Crystal & Symmetry & Case & Theory & Remark & Result \\
\hline
InZr$_5$S$_8$ & C2/m, #12 & - & r²SCAN & - & resistivity times mean free path along worst axis 73.4 ×10⁻¹⁶ Ω m² \\
Rb$_2$CuFeCl$_6$ & Fm$\bar{3}$m, #225 & - & r2SCAN+U & - & quadrupole coupling size (Cu) 6.64 MHz; highest NQR line (Cu) 3.32 MHz; field gradient Vzz (Fe) 0.043 ×10²¹ V/m²; field gradient's asymmetry (Fe) 0.00; field gradient Vzz (Cl) 16.2 ×10²¹ V/m²; field gradient's asymmetry (Cl) 0.00 \\
K$_3$Pm$_2$TmTe$_6$ & C2/m, #12 & - & HSE06 & 4f levels left out & calculated least direct gap 2.52 eV; calculated band gap with spin-orbit coupling 1.59 eV; calculated least direct gap with spin-orbit coupling 2.40 eV \\
NdSe(100)/NdSb(100) interface & - & - & r2SCAN+rVV10 & - & work of separation 0.842 J/m²; shortest distance across 3.27 Å; contact potential -1.47 eV \\
RbDyS2 & R-3m & Rb vacancy, in the growth that favours it most & r2SCAN+rVV10 with HSE06 band edges & - & formation energy with Fermi level at valence band top (charge +1) 0.91 eV; formation energy with Fermi level at valence band top (charge 0) 1.22 eV; formation energy with Fermi level at valence band top (charge -1) 1.59 eV \\
Ru$_3$Ga$_2$B$_2$ & Cmmm, #65 & uniaxial strain ε = +1.2% along [001] & PBEsol+DMFT & - & largest lasting moment of a d shell in the paramagnet 0.141 μB; largest instantaneous moment of a d shell 1.508 μB; mass enhancement of the quasiparticles 1.182 \\
In0.6875Ga0.3125P0.9375Sb0.0625/CdS on CdS(110) & - & - & HSE06+SOC & - & hole barrier from the first layer into the second 1.181 eV; calculated first layer's gap 1.173 eV; calculated second layer's gap 2.109 eV \\
SrHI$_3$O$_9$ & P2$_1$/c, #14 & - & B3LYP & - & calculated least direct gap 5.07 eV \\
NaLiHgTe$_2$ & C2/m, #12 & - & r2SCAN+rVV10 & - & mean Bader charge (Na) 0.86 e; mean Bader charge (Li) 0.88 e; mean Bader charge (Hg) 0.08 e; mean Bader charge (Te) -0.91 e \\
SrCa2Si6 & C2/m & - & r²SCAN & - & permittivity at 633 nm (ε1) 14; permittivity at 633 nm (ε2) 14 \\
Sc$_2$RhCuIn$_4$ & Amm2, #38 & - & r²SCAN & - & shear modulus 38.5 GPa; Young's modulus 102 GPa; Poisson ratio 0.32; density 7.47 g/cm³; hydrostatic bulk modulus 96.8 GPa; universal anisotropy index 1.9 \\
baddeleyite-type HfO$_2$ & - & silicon incorporated on the hafnium sublattice & r2SCAN with HSE06 band edges & further charges may be stable & zero phonon line (hole capture at charge -1) 4.42 eV; relaxation energy (hole capture at charge -1) 1.97 eV; mean phonon energy (hole capture at charge -1) 43 meV; lower bound on the Huang Rhys factor (hole capture at charge -1) 45.8; classical barrier to nonradiative capture (hole capture at charge -1) 0.76 eV; emission peak if radiative (hole capture at charge -1) 2.45 eV \\
SrTa$_2$O$_6$(100) grown on Sr$_2$B$_2$O$_5$(001) & - & - & r2SCAN+rVV10 with HSE06 band edges & - & valence offset (film less substrate) 0.29 eV; conduction offset (film less substrate) -1.08 eV \\
CaYCuS$_3$ & Pnma, #62 & - & r²SCAN & - & distance to the next valence band 0.00 eV \\
RbTl$_2$CaCl$_5$ & Immm, #71 & - & r2SCAN+rVV10 & - & energy above hull 66 meV/atom; cohesive energy 3.53 eV/atom; density 4.05 g/cm³; formation energy with spin-orbit coupling -1.902 eV/atom \\
ScMgIn & P3m1, #156 & - & r²SCAN & - & permittivity at 633 nm (ε1) 0.22; permittivity at 633 nm (ε2) 22 \\